{"formula": "C8H11ClOPtS", "sg": "P-1", "xc": "r²SCAN+rVV10", "E_above_hull [meV/atom]": 206, "atomisation energy per atom [eV/atom]": 4.54, "ρ_calc [g/cm³]": 2.62, "formation energy E_f calculated with spin–orbit coupling (SOC) [eV/atom]": -0.158}